First-principles data

According to r2SCAN+rVV10, the trigonal Rb2PtC2 (10-10)/cubic lithium bromide (100) interface has an ideal work of separation of 0.309 J/m^2, a d_min (film–substrate) of 2.55 Å and an interface dipole of -2.71 eV.
At the r2SCAN+rVV10 level, the orthorhombic scandium monogermanide (010)/hexagonal tungsten disulfide (0001) interface (remark: this method failed a lab check: work of separation) shows an ideal work of separation of 0.79 J/m^2.
According to r2SCAN+rVV10, V-terminated vanadium aluminum carbide (0001) with a scandium trialuminide (111) overlayer has an ideal work of separation of 3.96 J/m^2, an adhesion work (no more than twice the surface energy of the metal) of 3.00 J/m^2, a contact angle (CA) of 0 deg and an interfacial distance of 2.25 Å.
According to r2SCAN+rVV10, the C15 YRh2 (110)/cubic gallium phosphide (110) interface (remark: this method failed a lab check: work of separation) has an ideal work of separation of 2.73 J/m^2.
At the r2SCAN+rVV10 level, I4/m Ti5Te4(100) on R-3c CaCO3(10-11) (remark: this method failed a lab check: work of separation) shows an ideal work of separation of 0.322 J/m^2.
According to r2SCAN+rVV10, the orthorhombic SrSn (111)/tetragonal NiSi3P4 (100) interface, lattice match 2 (remark: this method failed a lab check: work of separation) has an ideal work of separation of 1.33 J/m^2.
At the r2SCAN+rVV10 level, Fm-3m VN(100) on Cmcm ScGe2(010) shows an ideal work of separation of 1.64 J/m^2, a d_min (film–substrate) of 2.22 Å and a contact potential of 0.93 eV.
According to r2SCAN+rVV10, sodium chloride (001) with a CuZn (110) overlayer (remark: this method failed a lab check: a work of adhesion's change between two substrates) has an ideal work of separation of 0.31 J/m^2, an adhesion work (no more than twice the surface energy of the metal) of 0.31 J/m^2 and a contact angle (CA) of 144 deg.
At the r2SCAN+rVV10 level, the fcc copper (110)/orthorhombic barium magnesium fluoride (010) interface (remark: this method failed a lab check: work of separation) shows an ideal work of separation of 0.487 J/m^2.
According to r2SCAN+rVV10, the tetragonal Hf3Ge (100)/C15 HfMo2 (100) interface has an ideal work of separation of 4.63 J/m^2, a d_min (film–substrate) of 2.56 Å and a contact potential of 0.33 eV.
According to r2SCAN+rVV10, Pnma Ni2Ge(001) on F-43m BP(110) (remark: this method failed a lab check: work of separation) has an ideal work of separation of 2.83 J/m^2.
According to r2SCAN+rVV10, P4/mmm SrNb4O6(001) on Fm-3m Au(100) has an ideal work of separation of 1.68 J/m^2, a d_min (film–substrate) of 3.35 Å and a contact potential of -3.38 eV.
According to r2SCAN+rVV10, Fd-3m Gd2Ti2O7(100) on I4/mcm Ba3SiO5(001) has an ideal work of separation of 1.76 J/m^2, a d_min (film–substrate) of 2.09 Å and an interface dipole of 2.42 eV.
According to r2SCAN+rVV10, the orthorhombic germanium monosulfide (001)/orthorhombic bismuth vanadate (010) interface has an ideal work of separation of 0.297 J/m^2, a d_min (film–substrate) of 2.77 Å and an interface dipole of -0.385 eV.
According to r2SCAN+rVV10, the hexagonal samarium (0001)/cubic zinc sulfide (110) interface (remark: this method failed a lab check: work of separation) has an ideal work of separation of 2.13 J/m^2.
At the r2SCAN+rVV10 level, the orthorhombic platinum dioxide (100)/cubic zinc selenide (110) interface shows an ideal work of separation of 1.31 J/m^2, a d_min (film–substrate) of 1.91 Å and an interface dipole of 1.35 eV.